[HSE06 hybrid DFT] Sr9Al8SnSi18 (strontium aluminum tin silicide) (space group #1), dopant pair: middle (remark: doubtful: it includes the strain energy of another functional's geometry): interaction energy of the pair (negative for attraction) = 0.154 eV
[r2SCAN+rVV10] Ca4Al5NiO13 (calcium aluminum nickel oxide) (space group #1), far configuration (remark: doubtful: the cell, or its vacuum, may be too small for this result): interaction energy of the pair (negative for attraction) = -0.008 eV
[r2SCAN+rVV10] Zn2Al10Ga3P6As9 (space group #1), closely spaced dopants (remark: doubtful): interaction energy of the pair (negative for attraction) = -0.002 eV
[optB88-vdW] Ti2Ir13Rh (space group Amm2), far pair (remark: doubtful: it includes the strain energy of another functional's geometry): interaction energy of the pair (negative for attraction) = 0.088 eV
[CHGNet 0.3.0 (machine-learned potential)] Ba3Ti3PO8 (space group P1), far pair: interaction energy of the pair (negative for attraction) = -1.443 eV